Tb3In5S12 [P2_1/m]; r2SCAN; me* along b 0.53 m0; effective mass of electrons in the [10−1] direction 0.67 m0; effective electron mass at 26° to the a* axis 6.9 m0
C5H7BrO2 [P212121]; r2SCAN+rVV10; electron effective mass along a 4.2 m0; conduction-band effective mass along c 16 m0; me* along b 21 m0
CsInVBr6 [P312]; r2SCAN+U+rVV10; effective mass of conduction electrons within the a–b plane 1.0 m0; conduction-band effective mass along c 0.96 m0
K2BeCl4 [P2_1/m]; r2SCAN+rVV10; electron effective mass at 9° from [10−1] 0.44 m0; effective electron mass at 20° to the a* axis 0.46 m0; me* along b 0.47 m0
CsBiBrF3 [C2/m]; r2SCAN; electron effective mass me* at 8° from c 0.89 m0; me* along b 1.4 m0; effective electron mass at 8° to the a* axis 2.7 m0
C18H16CuNa2O16 [P-1]; r2SCAN+rVV10; electron effective mass me* at 18° from a 26 m0; me* at 20° from the ab-plane normal 42 m0
C8H4F3N [P2_1/c]; r2SCAN+rVV10; electron effective mass me* at 20° from c 17 m0; effective electron mass at 20° to the a* axis 22 m0; me* along b 24 m0
LaClF2 [Cmcm]; r2SCAN; me* along b 18 m0; conduction-band effective mass along c 46 m0
Sr2Pd3O8 [C2/m]; r2SCAN; me* along b 1.2 m0; electron effective mass me* at 12° from a 2.9 m0; me* at 12° from the ab-plane normal 6.7 m0
Ca3Y2UN6 [C2/m]; r2SCAN; me* (⊥ ab) 3.3 m0; me* along b 3.7 m0; electron effective mass along a 7.1 m0
RbMg(CO3)F [P-62m]; r2SCAN; effective mass of conduction electrons within the a–b plane 0.59 m0; conduction-band effective mass along c 0.53 m0
RbNaZrBr6 [P-31c]; r2SCAN+rVV10; effective mass of conduction electrons within the a–b plane 9.1 m0; conduction-band effective mass along c 9.5 m0